Computed values

1. Y₂GeTe₄ [#12]: r²SCAN+rVV10 rms displacement along one axis at 0 K (Y) 0.044 Å, rms displacement along one axis at 0 K (Ge) 0.057 Å, rms displacement along one axis at 0 K (Te) 0.041 Å
2. Y₃MgPt₈ [#160]: r²SCAN field gradient Vzz (Mg) -0.36 ×10²¹ V/m², field gradient's asymmetry (Mg) 0.00, quadrupole coupling size (Mg) 1.72 MHz, highest NQR line (Mg) 0.515 MHz
3. C12H6N2O4Pb [Pmn21]: r²SCAN and r²SCAN+rVV10 (remark: signs depend on the cell's orientation) electrons' part of the Pockels coefficient (r33) -1.42 pm/V, electrons' part of the Pockels coefficient (r23) 0.81 pm/V, electrons' part of the Pockels coefficient (r42) 0.66 pm/V, electrons' part of the Pockels coefficient (r13) 0.36 pm/V, electrons' part of the Pockels coefficient (r51) 0.55 pm/V
4. Heusler alloy Ru₂TiGe, (100) face: r²SCAN surface energy 2.85 J/m2